Calculated properties

Task: estimate the rigid-ion Morse (force field) result for Ge₃SiO₈ in Pmmm.
Answer: volume of the conventional unit cell 109.7 Å³ and number of formula units Z 1

Task: estimate the DFT (PBE) result for TlPd₆Ta in P6̄m2.
Answer: volume of the conventional unit cell (8 atoms) 129.8 Å³

Task: estimate the DFT (PBEsol) result for InBiF₆ in P3̄.
Answer: volume of the conventional unit cell 419.3 Å³, number of atoms in the cell 24 and volume per atom 17.47 Å³

Task: estimate the vdW-DF result for TaW2Ru in F-43m.
Answer: volume of the conventional unit cell 263.9 Å³ and number of atoms in the cell 16